DFT results

rhombohedral MoPbCa2O6 (R3) | a learned potential, harmonic, on a structure that the potential relaxed and DFT didn't | lowest optical phonon at Γ (negative if imaginary) by a learned potential: 94 cm⁻¹ | highest phonon at Γ without the LO shift by a learned potential: 798 cm⁻¹ | lowest phonon among the waves that double the cell (negative if imaginary) by a learned potential: 53 cm⁻¹ | most imaginary phonon (negative, or 0 if there is none) by a learned potential: 0 cm⁻¹ | top of the phonon spectrum by a learned potential: 831 cm⁻¹ | mean phonon frequency by a learned potential: 326 cm⁻¹